| Formula | Space group | Case | Theory | Remark | ΔH$_f$ (E$_F$ = E$_{VBM}$ + E$_g$/2) [eV] |
|---|---|---|---|---|---|
| Ge(SeO3)2 | P21/c | interstitial H, in the growth that favours it most | r2SCAN with HSE06 band edges | - | 1.29 |
| Cu$_2$InBSe$_4$ | I$\bar{4}$ | point defect $\mathrm{In_{Cu}}$, 2c position, (x, y, z) = (0, 0.5, 0.25), growth chemical potentials minimizing the defect's E$_{form}$ | r2SCAN with HSE06 band edges | - | 2.21 |
| ZnInAsTe | R3m | point defect $\mathrm{Sn_{In}}$, in the growth limit that most favours this defect | r2SCAN+rVV10 with HSE06 band edges | - | 0.06 |
| Ba$_3$Sr$_4$O$_7$ | Immm | point defect $\mathrm{F_{O}}$, 4j site at (0.5, 0, 0.07), most favorable growth conditions for the defect | r2SCAN with HSE06 band edges | further charges may be stable | -1.10 |
| Sr$_2$(CN$_2$)Cl$_2$ | C2/m | point defect $\mathrm{H_{i}}$, in the growth limit that most favours this defect | r2SCAN with HSE06 band edges | - | 1.88 |
| half-Heusler TaCoSn | F$\bar{4}$3m | point defect $\mathrm{Ga_{Sn}}$, in the growth limit that most favours this defect | r2SCAN with HSE06 band edges | - | 0.65 |
| MgBeSe$_2$ | I$\bar{4}$2d | point defect $\mathrm{Al_{Mg}}$, in the growth limit that most favours this defect | r2SCAN with HSE06 band edges | further charges may be stable | -0.06 |
| BGO (Bi$_4$Ge$_3$O$_{12}$) | - | point defect $\mathrm{N_{O}}$, in the growth limit that most favours this defect | r2SCAN with HSE06 band edges | - | 2.45 |
| PdSO$_4$ | C2/c | point defect $\mathrm{C_{O}}$, Wyckoff position 8f (0.17, 0.06, 0.79), at the chemical potential limit most favorable to the defect | r2SCAN with HSE06 band edges | further charges may be stable | 4.11 |
| Li$_4$UO$_5$ | I4/m | point defect $\mathrm{F_{O}}$, lattice site 8h, frac. coords 0.09 0.71 0, in the growth limit where the defect forms most readily | r2SCAN with HSE06 band edges | - | -0.03 |
| Bi3InO6 | R-3 | interstitial Bi, in the growth that favours it most | r2SCAN with HSE06 band edges | further charges may be stable | 2.51 |
| Al$_2$GeSe | I$\bar{4}$2d | vanadium substitutional on aluminum, in the growth limit that most favours this defect | r2SCAN with HSE06 band edges | - | 2.39 |
| Cu2Ga2Se3S | C2 | F on S's site, in the growth that favours it most | r2SCAN with HSE06 band edges | - | 1.58 |
| Sr$_2$MgTeO$_6$ | C2/m | point defect $\mathrm{V_{Mg}}$, in the growth limit that most favours this defect | r2SCAN with HSE06 band edges | - | 1.26 |
| Ag$_2$GeO$_3$ | P2$_1$2$_1$2$_1$ | point defect $\mathrm{Cl_{O}}$, 4a site (0.15, 0.92, 0.96), in equilibrium with the host's decomposition products | r2SCAN with HSE06 band edges | further charges may be stable | 1.83 |